r2SCAN+D3(BJ) predicts that Al2TeSe in P3m1 has a conventional cell volume of 223.8 Å³ and a number of atoms in the cell of 8.
TM gives RbPtO6I in P312 a conventional cell volume (Z = 1) of 148.6 Å³.